DFT results

TbCuO2 in R-3m
functional: PBEsol, quasi-harmonic to first order, at constant pressure, with the electrons' part, if any
constant-pressure heat capacity at 300 K calculated with PBEsol: 82.4 J/(mol K)

AgZnAl in Pnma
functional: PBEsol, quasi-harmonic to first order, at constant pressure, with the electrons' part, if any
constant-pressure heat capacity at 300 K calculated with PBEsol: 75.0 J/(mol K)